crystal	space group	functional	result
CuMoF6	P-1	r2SCAN+U	elastic constant (C44) 23.1 GPa; elastic constant (C55) 42.9 GPa; elastic constant (C66) 26.1 GPa; elastic constant (C14) 12.4 GPa; elastic constant (C15) -6.9 GPa; elastic constant (C16) -2.8 GPa
Au5In2Sn2	C2/m	r2SCAN meta-GGA	elastic constant (C11) 123 GPa; elastic constant (C12) 62.3 GPa; elastic constant (C13) 75.0 GPa; elastic constant (C22) 85.2 GPa; elastic constant (C23) 80.8 GPa; elastic constant (C33) 158 GPa
Ti5VC3	C2/m	r2SCAN meta-GGA	elastic constant (C46) 10.3 GPa
C28H18N4O8Zn2	P-1	r2SCAN+rVV10	elastic constant (C44) 7.0 GPa; elastic constant (C55) 20.1 GPa; elastic constant (C66) 9.1 GPa; elastic constant (C14) 4.9 GPa; elastic constant (C15) 26.2 GPa; elastic constant (C16) 8.0 GPa
InAl2N3	Cc	r2SCAN meta-GGA	elastic constant (C44) 90.5 GPa; elastic constant (C55) 84.3 GPa; elastic constant (C66) 118 GPa; elastic constant (C15) 45.9 GPa; elastic constant (C25) -40.9 GPa; elastic constant (C35) 0.3 GPa
phoenicochroite (Pb2CrO5)	-	r2SCAN meta-GGA	elastic constant (C44) 3.0 GPa; elastic constant (C55) 26.2 GPa; elastic constant (C66) 11.8 GPa; elastic constant (C15) 4.1 GPa; elastic constant (C25) 4.1 GPa; elastic constant (C35) -15.2 GPa
gamma-Zn3(PO4)2	P21/c	r2SCAN meta-GGA	elastic constant (C44) 36.8 GPa; elastic constant (C55) 26.3 GPa; elastic constant (C66) 27.0 GPa; elastic constant (C15) -5.9 GPa; elastic constant (C25) -9.8 GPa; elastic constant (C35) -11.8 GPa
WRh5Zn4	P4/mmm	r2SCAN meta-GGA	elastic constant (C11) 315 GPa; elastic constant (C12) 146 GPa; elastic constant (C13) 195 GPa; elastic constant (C33) 247 GPa; elastic constant (C44) 134 GPa; elastic constant (C66) 108 GPa
Sr3Al	P4/mmm	r2SCAN meta-GGA	elastic constant (C11) 34.9 GPa; elastic constant (C12) 7.4 GPa; elastic constant (C13) 13.1 GPa; elastic constant (C33) 25.2 GPa; elastic constant (C44) 13.6 GPa; elastic constant (C66) 13.5 GPa
CaMnTeO6	P312	r2SCAN+U and HSE06	elastic constant (C11) 271 GPa; elastic constant (C12) 112 GPa; elastic constant (C13) 61.7 GPa; elastic constant (C33) 130 GPa; elastic constant (C44) 49.5 GPa; elastic constant (C15) -14.6 GPa
Ba2Ni5Si4	C2/m	r2SCAN meta-GGA	elastic constant (C44) 32.7 GPa; elastic constant (C55) 31.2 GPa; elastic constant (C66) 14.6 GPa; elastic constant (C15) -5.8 GPa; elastic constant (C25) -12.2 GPa; elastic constant (C35) 5.0 GPa
Pt5CdAs	P4/mmm	r2SCAN meta-GGA	elastic constant (C11) 271 GPa; elastic constant (C12) 195 GPa; elastic constant (C13) 159 GPa; elastic constant (C33) 277 GPa; elastic constant (C44) 65.7 GPa; elastic constant (C66) 102 GPa